formula  space group  case  method  remark  result
La2MgGeO6  R-3  holes  r2SCAN+SOC  -  Seebeck coefficient at 900 K (doping 1e+18 per cm³) 862 μV/K; Seebeck coefficient at 900 K (doping 1e+19 per cm³) 663 μV/K; Seebeck coefficient at 900 K (doping 1e+20 per cm³) 465 μV/K; Seebeck coefficient at 900 K (doping 1e+21 per cm³) 266 μV/K
Ba(BF₄)F  Pmn2₁, no. 31  mobile holes (h⁺)  r2SCAN+SOC  The holes are so heavy that they may hop rather than move in bands, which the calculation assumes  Seebeck coefficient at 900 K (doping 1e+18 per cm³) 885 μV/K; Seebeck coefficient at 900 K (doping 1e+19 per cm³) 687 μV/K; Seebeck coefficient at 900 K (doping 1e+20 per cm³) 489 μV/K; Seebeck coefficient at 900 K (doping 1e+21 per cm³) 289 μV/K
PbGe4O9  C2  electrons  r2SCAN+SOC  -  Seebeck coefficient at 900 K (doping 1e+18 per cm³) -758 μV/K; Seebeck coefficient at 900 K (doping 1e+19 per cm³) -560 μV/K; Seebeck coefficient at 900 K (doping 1e+20 per cm³) -361 μV/K; Seebeck coefficient at 900 K (doping 1e+21 per cm³) -162 μV/K
perovskite YGaO₃  Pnma, no. 62  mobile holes (h⁺)  HSE06+SOC  -  Seebeck coefficient at 900 K (doping 1e+20 per cm³) 503 μV/K; Seebeck coefficient at 900 K (doping 1e+21 per cm³) 307 μV/K